Calculated properties

1. Ga2MnBr4Cl4 [C2/m]: r²SCAN+U+rVV10 hole mass along the b-axis 2.2 mₑ, hole effective mass along a direction 16° from [10−1] 6.0 mₑ
2. AlReSi [I4mm]: r²SCAN shear modulus 183 GPa, E 432 GPa
3. ZnIr2Hf [Fm-3m]: r²SCAN plasma frequency 2.45 eV, rms electron group velocity at E_F 7.01 ×10⁵ m/s, ρ·λ 61.1 ×10⁻¹⁶ Ω m²
4. Pt2Eu [Fd-3m], (100) facet, terminated by a half-occupied layer of Eu over 2 Pt: r²SCAN magnetization integrated within the sphere around each topmost Eu atom 6.90 Bohr magnetons
5. Ir3Ni13 [Amm2]: r²SCAN magnetic moment per atom 0.76 μB per atom
6. NbAg3S4 [Pmn21]: r²SCAN V_zz(Nb) 0.53 ×10²¹ V/m², (V_xx − V_yy)/V_zz at the Nb site 0.10, absolute value of the nuclear quadrupole coupling constant of niobium 4.13 MHz, max. NQR freq. (Nb) 0.687 MHz
7. BiBaAsO6 [P312]: GGA-PBEsol lowest ω_opt(Γ) (< 0 if imaginary) 89.30 cm^-1, average ε_∞ 4.229, n_avg (long-wavelength limit, mean over directions) 2.056, refractive index difference n_e − n_o -0.330
8. Sr2MgBiSb [Cmc21], La on Sr's site, site 4a at 0 0.03 0: r²SCAN+rVV10 with HSE06 band edges E(+/0) - E_VBM 1.16 eV, E_CBM - E(+/0) 0.02 eV
9. PtZn2O4 [P4322], p-type carriers: r²SCAN + spin-orbit coupling (remark: The holes are so heavy that they may hop rather than move in bands, which the calculation assumes) Seebeck coefficient S at T = 600 K and doping concentration 1e+18 cm⁻³ 774 μV/K, Seebeck coefficient S at T = 600 K and doping concentration 1e+19 cm⁻³ 576 μV/K, Seebeck coefficient S at T = 600 K and doping concentration 1e+20 cm⁻³ 379 μV/K, Seebeck coefficient S at T = 600 K and doping concentration 1e+21 cm⁻³ 189 μV/K
10. Cd2HgPt3 [P4/nmm]: HSE computed E_g 0.00 eV
11. Cs3Pr2NdSe6 [C2/m]: r²SCAN+rVV10 shifted to the HSE06 gap refractive index n for 589 nm light polarised normal to (001) 2.36, refractive index for 589 nm light polarised parallel to the a-axis 2.49, b-axis refractive index at 589 nm 2.49
12. NdGeBO5 [P21/c]: r²SCAN (remark: without LO-TO splitting) highest phonon wavenumber at q = 0 (without LO–TO splitting) 1112 cm^-1
13. sodalite-type Mg4P6N12S, Tb_Mg center: r²SCAN with HSE06 band edges (remark: 4f levels left out) E(+/0) - E_VBM 5.27 eV, E_CBM - E(+/0) 1.09 eV
14. Zn6MgSc [Amm2]: r²SCAN absorptive part of the interband relative permittivity at 0.5 eV 95, absorptive part of the interband relative permittivity at 0.75 eV 67, absorptive part of the interband relative permittivity at 1 eV 47, absorptive part of the interband relative permittivity at 1.25 eV 44, absorptive part of the interband relative permittivity at 1.5 eV 33, absorptive part of the interband relative permittivity at 2 eV 28
15. C32H22CuN8O4S4 [P1]: r²SCAN+rVV10 computed direct band gap 0.78 eV
16. In2ErSmSe4 [P2/m]: r²SCAN+rVV10 shifted to the HSE06 gap (remark: 4f levels left out) computed absorption threshold measured from the band-gap energy 1.13 eV, direct-transition absorption onset at α = 10 × 10⁴ cm⁻¹ 2.85 eV, direct absorption coefficient at 589 nm 0.99 per μm, limiting efficiency of a 0.5-micrometre-thick solar cell based on the direct absorption spectrum 8.9 %
17. GaRbCs2O3 [C2/m]: r²SCAN V_zz(Rb) -2.64 ×10²¹ V/m², (V_xx − V_yy)/V_zz at the Rb site 0.00, absolute value of the nuclear quadrupole coupling constant of rubidium 8.52 MHz, max. NQR freq. (Rb) 4.26 MHz, V_zz(Ga) 8.49 ×10²¹ V/m², (V_xx − V_yy)/V_zz at the Ga site 0.19
18. KAgHfCl6 [P-31c]: r²SCAN+rVV10 elastic constant C11 33.3 GPa, elastic constant C12 23.4 GPa, elastic constant C13 14.1 GPa, elastic constant C33 15.5 GPa, elastic constant C44 9.1 GPa, elastic constant C15 4.8 GPa
19. BaFrSbS4 [P21/m]: r²SCAN+rVV10 F_vib(50 K) 27 meV atom⁻¹, F_vib(100 K) 20 meV atom⁻¹, F_vib(200 K) -6 meV atom⁻¹, F_vib(298 K) -44 meV atom⁻¹, F_vib(600 K) -201 meV atom⁻¹, F_vib(1000 K) -469 meV atom⁻¹
20. LaRh2SnGe [P4/nmm], (001) surface, ending in half a plane of La over Ge and, on the other side, ending in half a plane of La over Rh: r²SCAN average surface energy of the two slab faces 1.48 J m-2, tensile surface stress averaged over both faces and all in-plane directions 1.1 N/m
21. Na5Ce3Te8 [R-3m]: r²SCAN+rVV10 computed E_g^SOC 0.00 eV
22. Cd2Mg2S3Se [P3m1]: GGA-PBEsol lowest ω_opt(Γ) (< 0 if imaginary) 31.60 cm^-1, average ε_∞ 5.331, n_avg (long-wavelength limit, mean over directions) 2.309
23. ZnCoPu2O8 [Cmmm]: r²SCAN+U magnetic moment per atom 0.00 μB per atom
24. AgPdBa2 [P4/mmm]: r²SCAN Ba 5d PDOS at E_F (states/eV/Ba atom) 0.74, Pd 4d PDOS at E_F (states/eV/Pd atom) 0.089, Ag 4d PDOS at E_F (states/eV/Ag atom) 0.018